First-principles data

- α-TiNI, electron transport: r2SCAN + SOC (remark: The undoped crystal's own electrons and holes change the coefficient by 10 μV/K or more up to 10¹⁹ per cm³ at 300 K, up to 10²⁰ at 600 K and up to 10²⁰ at 900 K, and the second set's often at heavier doping and lower temperature too. Those values, of which some even have their sign reversed, hang on the gap, and on giving electrons and holes the same relaxation time. r2SCAN usually makes a gap too narrow. HSE06 gives these bands a gap of 0.47 eV) 900 K Seebeck coefficient when doped to 1e+18 carriers per cubic centimeter 22 uV/K, 900 K Seebeck coefficient when doped to 1e+19 carriers per cubic centimeter 5 uV/K, 900 K Seebeck coefficient when doped to 1e+20 carriers per cubic centimeter -87 uV/K